Simulation summary

When Pd48BP15 [Cm] is calculated with DFT-r2SCAN, the unit cell volume is 1861 Å³, the number of formula units Z is 2 and the volume per atom is 14.54 Å³.

When trigonal La$_2$YScO$_6$ (lanthanum yttrium scandium oxide) [P3m1] is calculated with DFT-PBE, the unit cell volume is 145.3 Å³ and the number of formula units Z is 1.

When trigonal Li$_2$NbF$_6$ (lithium niobium fluoride) [P312] is calculated with DFT-r2SCAN, the unit cell volume (Z = 1) is 98.39 Å³.

When tetragonal intermetallic Ti$_4$Co$_5$Al [P4/mmm] is calculated with DFT-r2SCAN, the unit cell volume (Z = 1) is 129.7 Å³ and the volume per atom is 12.97 Å³.

When monoclinic NbMoSe$_4$ (niobium molybdenum selenide) [Cm] is calculated with PBE+D3(BJ), the unit cell volume is 240.3 Å³ and the number of formula units Z is 2.

We ran DFT-PBEsol on monoclinic Ti$_2$Si$_2$O$_7$ [C2/m] and found that its unit cell volume is 240.1 Å³, its number of formula units Z is 2 and its volume per atom is 10.91 Å³.

We ran r2SCAN+D3(BJ) on TiSn2Te6 [P-31m] and found that its unit cell volume is 276.7 Å³ and its number of formula units Z is 1.

We ran DFT-HSE06 on rhombohedral intermetallic BaMgAu$_2$ [R-3m] and found that its unit cell volume (hexagonal axes) is 329.0 Å³ and its number of atoms in the cell is 12.

When orthorhombic Sc$_4$Y$_3$N$_7$ (scandium yttrium nitride) [Immm] is calculated with DFT-r2SCAN, the unit cell volume is 358.7 Å³ and the number of formula units Z is 2.

We ran r2SCAN+SOC on tetragonal intermetallic NbRu$_3$ [I4/mmm] and found that its unit cell volume is 116.5 Å³ and its number of atoms in the cell is 8.

We ran BEEF-vdW on TiZrO [P3m1] and found that its unit cell volume is 43.24 Å³ and its number of atoms in the cell is 3.

We ran r2SCANh on monoclinic Y$_8$SnTa$_3$O$_{21}$ (yttrium tin tantalum oxide) [C2] and found that its unit cell volume is 1750 Å³ and its number of formula units Z is 4.

When PbGe8C [R3m] is calculated with DFT-PBEsol, the unit cell volume (hexagonal axes) is 664.7 Å³, the number of formula units Z is 3 and the volume per atom is 22.16 Å³.

When common salt (NaCl) is calculated with DFT-PBE, the unit cell volume (Z = 4) is 183.1 Å³.

When cubic Y$_3$GaN (yttrium gallium nitride) [Pm-3m] is calculated with rev-vdW-DF2, the unit cell volume is 105.0 Å³, the number of atoms in the cell is 5 and the volume per atom is 21.00 Å³.

When Mg2SnSiP4 [I-4] is calculated with SCAN0, the unit cell volume is 359.1 Å³ and the number of formula units Z is 2.